Ag₂TiF₇ [C2/c]
functional: DFT-r2SCAN
stiffness matrix element C44: 13.7 GPa
stiffness matrix element C55: 22.3 GPa
stiffness matrix element C66: 25.6 GPa
stiffness matrix element C15: -17.2 GPa
stiffness matrix element C25: -7.0 GPa
stiffness matrix element C35: -7.0 GPa

ZrRhPdSn [F-43m]
functional: DFT-r2SCAN
Fermi-level DOS projected onto Zr 4d orbitals (per eV per Zr atom): 0.84
Fermi-level DOS projected onto Rh 4d orbitals (per eV per Rh atom): 0.60
Fermi-level DOS projected onto Pd 4d orbitals (per eV per Pd atom): 0.44
Fermi-level DOS projected onto Sn 5s orbitals (per eV per Sn atom): 0.035
Fermi-level DOS projected onto Sn 5p orbitals (per eV per Sn atom): 0.45

PtAgZn₂ [Fm-3m]
functional: PET-OMAD-S (machine-learned potential)
cell volume per atom: 14.4 Å³ per atom

Sc3Fe2Ge3 [Cmcm]
functional: DFT-r2SCAN
d ln M/d ln V: 1.56
bulk modulus (K): 100 GPa

BaNb2O6 [C2221]
functional: DFT-r2SCAN
formation energy relative to the convex hull: 7 meV atom⁻¹
E_coh: 6.66 eV per atom
density: 5.61 g/cm^3
lab value: BaNb2O6 (orthorhombic): density 5.44 g/cm³ (298 K)

LiCa₂Al [Fm-3m]
functional: DFT-r2SCAN
average Bader volume of Li: 4.8 Å3
average Bader volume of Ca: 17.7 Å3
average Bader volume of Al: 70.4 Å3

Ag₄Mg₈ZnAl₃Te₁₆ [P-4m2]
functional: DFT-r2SCAN
magnetic moment per atom: 0.00 Bohr magnetons per atom

Y₅Ni₂Au [I4/mcm]
functional: DFT-r2SCAN
ΔHf: -0.43 eV per atom

W₂Rh₃Ir₃ [Amm2]
functional: DFT-r2SCAN
shear elastic modulus: 179 GPa
elastic modulus: 458 GPa
Poisson's ratio ν: 0.28
density: 18.3 g/cm^3
bulk modulus (K): 348 GPa
universal anisotropy index (5G_V/GR + KV/KR − 6): 0.07

Cu2Ga2Sn [P-3m1], on the lattice of Rh2Ga2Sn
functional: HSE12
computed band-gap energy: 0.00 eV

amorphous Se-Te-Ge (21 at.% Te and 20 at.% Ge, balance Se)
functional: r²SCAN+rVV10
remark: a learned potential made the glass; its conductivities tend to be high
minimum thermal conductivity at 300 K (Cahill-Pohl model): 0.24 W m-1 K-1
Cahill-Pohl lower limit to the thermal conductivity at high T: 0.24 W m-1 K-1
longitudinal speed of sound: 2.10 km/s
transverse speed of sound: 1.13 km/s

LaInTeO₆ [P-31c]
functional: DFT-HSE06
computed smallest direct gap: 4.81 eV
computed SOC-corrected band gap: 4.77 eV
computed smallest direct gap including spin–orbit coupling (SOC): 4.80 eV

As₂S₇ [P-1], cell parameters taken from P₂S₇
functional: SG4
computed band-gap energy: 1.18 eV

Sc₃RhGa₂AlSn₂ [Amm2]
functional: DFT-r2SCAN
interband ε2 at 0.5 eV: 17
interband ε2 at 0.75 eV: 14
interband ε2 at 1 eV: 19
interband ε2 at 1.25 eV: 19
interband ε2 at 1.5 eV: 22
interband ε2 at 2 eV: 20

PdPt6Sn [P4/mmm]
functional: DFT-r2SCAN
Sn 5p orbital occupancy per atom: 2.5
tin 5p band centre (filled states only, Fermi level at zero): -5.35 eV

AuTaTe5 [Cmcm], (021) surface, ending in Te over Au and Te and, on the other side, ending in Te over Te
functional: r²SCAN+rVV10
surface energy γ̄ (mean of top and bottom surfaces): 0.39 J/m^2
isotropic part of the mean tensile surface stress: 0.2 N/m